{"compound": "Ca2Mn2PdSb4", "space_group": "P4mm", "method": "r²SCAN", "total magnetic moment [μB/formula unit]": 0.00}
{"compound": "K2Sc2PaS6", "space_group": "C2/m", "method": "r2SCAN+rVV10", "magnetic moment [μB/formula unit]": 1.00}
{"compound": "RuIr4Co3", "space_group": "P4/mmm", "method": "r2SCAN+SOC", "magnetic moment [μB/formula unit]": 7.08}
{"compound": "ZnVO3", "space_group": "Cmcm", "method": "r²SCAN", "magnetic moment [μB/formula unit]": 1.0}
{"compound": "Ba2MnSO6", "space_group": "P4/mmm", "method": "r²SCAN", "remark": "not the ground state", "net moment per formula unit [μB]": 3.66}
{"compound": "Zr6TiN6H2", "space_group": "R-3m", "method": "r²SCAN", "magnetic moment [μB/formula unit]": 0.00}
{"compound": "Nb2AuZn3", "space_group": "R-3m", "method": "r²SCAN", "total magnetic moment per formula unit [μB]": 0.00}
{"compound": "HgAs2O6", "space_group": "P-31m", "method": "r2SCAN+rVV10", "magnetic moment [μB per formula unit]": 0.00}
{"compound": "Sr4Ru3O12", "space_group": "R-3", "method": "r²SCAN", "total magnetic moment per formula unit [μB]": 2.00}
{"compound": "Ga3S4", "space_group": "Cc", "method": "r2SCAN+rVV10", "total spin moment [μB per formula unit]": 0.00}
{"compound": "MnInBr3", "space_group": "Pnma", "method": "r2SCAN+U+rVV10", "magnetic moment per formula unit [μB]": 0.00}
{"compound": "LaMn2Al2C", "space_group": "P4/mmm", "method": "r²SCAN", "M_tot [μB per formula unit]": 0.00}